DFT results

With rev-vdW-DF2, we obtain for orthorhombic silicon diselenide a unit-cell volume of 333.1 Å³ and a number of formula units Z of 4.